Computed values

Q: What does DFT (r2SCAN) give for Sr4Mg3Au in P4/mmm?
A: The cell volume V (Z = 1) is 273.0 Å³.

Q: What does SevenNet-l3i5 (machine-learned potential) give for Ti3Ir2PdAl3 in P-62m?
A: The cell volume V is 137.8 Å³ and the number of atoms in the cell is 9.

Task: estimate the DFT (r2SCAN) result for Sr2NbO4 in I4/mmm.
Answer: cell volume V 204.1 Å³ and number of atoms in the cell 14

Q: What does DFT (r2SCAN) give for calcium ferrite-type strontium scandate?
A: The cell volume V (Z = 4) is 348.9 Å³.

Q: What does DFT-PBEsol give for ThRu2Ge2 in I4/mmm?
A: The cell volume V (10 atoms) is 178.5 Å³.

Q: What does DFT (r2SCAN) give for La6CrGe2S14 in P1?
A: The cell volume V is 545.6 Å³ and the number of formula units Z is 1.

Q: What does PET-OMAD-S+D3(BJ) (machine-learned potential) give for Zn4SSe3 in I-42m?
A: The cell volume V (16 atoms) is 333.9 Å³.

Q: What does r2SCAN+rVV10 give for Sc6SiS5 in C2/m?
A: The cell volume V (24 atoms) is 433.2 Å³.

Q: What does GAM give for AlIn in Fdd2?
A: The cell volume V is 653.5 Å³ and the number of formula units Z is 16.

Task: estimate the DFT (r2SCAN) result for SnB4S7 in Pmn21.
Answer: cell volume V 391.2 Å³ and number of atoms in the cell 24

Q: What does hybrid DFT (HSE06) give for RhZnBi4 in P4/mmm?
A: The cell volume V (6 atoms) is 158.6 Å³.

Q: What does DFT (r2SCAN) give for Co4AuGa5 in P4/mmm?
A: The cell volume V (10 atoms) is 126.6 Å³.